First-principles data

Crystal	Symmetry	System	Theory	Remark	Result
KZrSe₂F	#11	-	DFT-HSE06	-	theoretical energy gap 1.94 eV
Cu₂GaSnTe₄	#121	-	r²SCAN+rVV10	-	real part of the dielectric function at 633 nm 11; ε″(633 nm) 8.0
C₁₂H₁₂Br₂CdN₂O₂	#2	-	r²SCAN+rVV10	-	C11 29.8 GPa; C12 12.1 GPa; C13 20.6 GPa; C22 40.4 GPa; C23 17.2 GPa; C33 40.3 GPa
Ba2Pt4Ge3Sb	P-4m2	-	DFT-r2SCAN	-	mean Bader atomic volume of barium 23.8 Å^3; mean Bader atomic volume of platinum 24.3 Å^3; mean Bader atomic volume of germanium 17.2 Å^3; mean Bader atomic volume of antimony 21.2 Å^3
Mn₆GaGe	#187	-	DFT-PBEsol	-	cell length a 5.072 Å; lattice constant c 4.095 Å
Ra₃In₂UO₉	#164	-	DFT-r2SCAN	-	5s-projected electron count per In site in the occupied bands 0.6; mean energy of the filled indium 5s states measured from the valence band edge -5.00 eV; 5p-projected electron count per In site in the occupied bands 0.8; mean energy of the filled indium 5p states measured from the valence band edge -3.19 eV; 6d-projected electron count per U site in the occupied bands 1.9; mean energy of the filled uranium 6d states measured from the valence band edge -3.55 eV
Mn₂GeSe₅	#11	-	r²SCAN+rVV10	-	crystal density 5.47 g cm⁻³; signed distance to the hull of all other phases (positive above) 49 meV atom⁻¹; cohesive energy 3.61 eV per atom; N(EF) 0.31 per eV per atom
BaZn2Sn2	P4/nmm	(112) surface, ending in ZnSn over Ba2Zn2Sn2	DFT-r2SCAN	-	E_surf 0.59 J/m^2
ZnS2	Pa-3	-	DFT-r2SCAN	-	modulus of rigidity 40.9 GPa; Young's modulus (Y) 105 GPa; lateral contraction ratio ν 0.28; crystal density 4.09 g cm⁻³; modulus of hydrostatic compression 80.8 GPa; AU 0.55
BaPdZn₂	#160	-	DFT-r2SCAN	-	interband imaginary permittivity ε″ at 0.5 eV 53; interband imaginary permittivity ε″ at 0.75 eV 33; interband imaginary permittivity ε″ at 1 eV 25; interband imaginary permittivity ε″ at 1.25 eV 19; interband imaginary permittivity ε″ at 1.5 eV 12; interband imaginary permittivity ε″ at 2 eV 9.1
Ba₃Hf₂ZrO₉	#65	-	DFT-r2SCAN	doubtful	hole eff. mass (directional harmonic avg.) 1.282 m_e
CsRbCeBr₆	#163	-	DFT-HSE06	-	theoretical smallest valence-to-conduction band separation at the same k-point 2.65 eV; theoretical band-gap energy (incl. SOC) 2.52 eV
Li₇NbO₆(112̄3) surface	#146	Li-terminated, with 2 Li beneath, from the bulk band edges	DFT-HSE06	-	CBM depth below vacuum 0.38 eV
SrFeIrP2	I-4m2	-	DFT-PBEsol	-	electronic DOS in a window of about ±0.2 eV centered on the Fermi energy 0.446 states/eV per atom; arithmetic mean of the Voigt and Reuss shear moduli 54.78 GPa; Young's modulus (Voigt–Reuss–Hill average) 139.1 GPa; c11 239.8 GPa; c12 90.47 GPa; c13 58.30 GPa
VPt₈Ga₂	#12	-	DFT-r2SCAN	-	principal EFG component Vzz at the V site -1.87 ×10²¹ V/m²; EFG asymmetry parameter η at the V site 0.20; magnitude of the V quadrupole coupling constant 2.35 MHz; V NQR frequency ν_NQR (highest line) 0.501 MHz; principal EFG component Vzz at the Ga site -4.52 ×10²¹ V/m²; EFG asymmetry parameter η at the Ga site 0.53
YWO₄	#88	under 3 GPa pressure	DFT-PBEsol	-	cell volume per atom 11.9 A^3/atom
SrMgAg5	I-4m2	-	DFT-r2SCAN	-	cell length a 7.265 Å; lattice constant c 5.485 Å; crystal density 7.472 g cm⁻³; mean distance to the closest neighbouring atom 2.842 Å; shortest Sr–neighbor distance in the first coordination shell 3.146 Å; longest Sr bond length in the first coordination shell 3.389 Å
Sr₃CoON₂	#123	-	r²SCAN shifted to the HSE06 gap	-	theoretical absorption edge offset above Eg 0.57 eV; optical absorption edge at 10 μm⁻¹ (direct transitions only) 2.92 eV; coefficient of direct absorption for 589 nm light 0.00 per μm; photovoltaic efficiency limit of a 0.5 μm film from direct optical transitions 7.0 %
CaNi₆Si₄	#187	-	DFT-r2SCAN	-	real part of the dielectric function at 633 nm 1.2; ε″(633 nm) 18
Sc₄TeSe₂	#63	-	DFT-r2SCAN	-	4p-projected electron count per Se site in the occupied bands 4.7; centre of gravity of the occupied Se 4p states with respect to the Fermi energy -5.31 eV
Au₂CuSn₄	#12	+3% equibiaxial strain in (010)	DFT-r2SCAN	-	cell volume per atom 23.0 A^3/atom
CaMg₂S₃	#164	-	DFT-r2SCAN	-	energy above the hull (EAH) 28 meV atom⁻¹; cohesive energy 4.30 eV per atom; crystal density 2.64 g cm⁻³
SrWF6	P-1	-	r²SCAN+U	-	phonon free energy at 50 K 48 meV atom⁻¹; phonon free energy at 100 K 44 meV atom⁻¹; phonon free energy at 200 K 29 meV atom⁻¹; phonon free energy at 298 K 4 meV atom⁻¹; phonon free energy at 600 K -110 meV atom⁻¹; phonon free energy at 1000 K -320 meV atom⁻¹
Y₂MnSe₄	#227	-	r²SCAN+rVV10	-	mass-specific isochoric heat capacity at 298 K 0.305 kJ/(kg K)
WMo₄Al	#12	-	DFT-r2SCAN	-	bare plasma frequency ωpl 3.59 eV; RMS Fermi velocity 3.89 ×10⁵ m/s; ρ0λ product 16.0 ×10⁻¹⁶ Ω m²; ωp,min 3.43 eV; plasma frequency along the direction where it is highest 3.80 eV; ρ0λ along the best axis 15.0 ×10⁻¹⁶ Ω m²
Cr23C6-type Hf₃Ni₂₀B₆	-	-	DFT-r2SCAN	-	mean net atomic charge of Hf from Bader analysis 1.71 e; mean net atomic charge of Ni from Bader analysis -0.15 e; mean net atomic charge of B from Bader analysis -0.34 e
MgGa	I41/a	neutral Ga vacancy, Ga-rich	DFT-r2SCAN	-	defect formation energy 0.95 eV
SrZrO3	Imma	-	GW (G₀W₀@r²SCAN)	-	theoretical smallest valence-to-conduction band separation at the same k-point 5.90 eV; Z factor at the valence band edge 0.77; Z factor at the conduction band edge 0.82; theoretical band-gap energy (incl. SOC) 5.72 eV; theoretical minimum direct band gap with spin-orbit coupling 5.89 eV
CoPS3	C2/m	-	DFT-PBEsol	-	cell volume per atom 17.5 A^3/atom
HgZnSeS	#160	-	DFT-HSE06	-	theoretical smallest valence-to-conduction band separation at the same k-point 1.23 eV; theoretical band-gap energy (incl. SOC) 1.18 eV; theoretical minimum direct band gap with spin-orbit coupling 1.18 eV
AcNbVO₆	#5	-	r²SCAN+U	-	local magnetic moment on V 0.79 Bohr magnetons
Ni₇AlGe₂	#139	-	DFT-r2SCAN	-	formation enthalpy -0.24 eV per atom